Simulation summary

| crystal | functional | long-wave refractive index by DMFT |
|---|---|---|
| clinopyroxene CaGe₂MnO₆ | PBEsol+DMFT at 600 K with no U on the anions, paramagnetic, at long wavelengths | 1.95 |